Simulation summary

We ran r2SCAN on orthorhombic Y$_2$Pd$_2$In in Cmmm, no. 65 and found that its energy above hull is 26 meV/atom, its cohesive energy is 4.66 eV/atom, its states at Fermi level is 0.46 per eV per atom, its unenhanced Sommerfeld coefficient is 5.45 mJ/(mol K²) and its density is 7.45 g/cm³.
When monoclinic La$_2$Pt$_6$Ge in C2/m, no. 12 is calculated with r2SCAN, the energy above hull is 33 meV/atom, the cohesive energy is 6.09 eV/atom, the states at Fermi level is 0.39 per eV per atom, the unenhanced Sommerfeld coefficient is 8.19 mJ/(mol K²), the density is 14.66 g/cm³ and the formation energy with spin-orbit coupling is -0.955 eV/atom.
When trigonal Rb$_3$Cu$_2$MnBr$_8$ in P$\bar{3}$m1, no. 164 is calculated with r2SCAN+U+rVV10, the energy above hull is 52 meV/atom, the states at Fermi level is 0.32 per eV per atom, the unenhanced Sommerfeld coefficient is 10.6 mJ/(mol K²) and the density is 4.06 g/cm³.
When monoclinic Y$_2$GaSi$_2$ in C2/m, no. 12 is calculated with r2SCAN, the energy above hull is 47 meV/atom, the cohesive energy is 4.84 eV/atom, the states at Fermi level is 0.37 per eV per atom, the unenhanced Sommerfeld coefficient is 4.40 mJ/(mol K²) and the density is 4.89 g/cm³.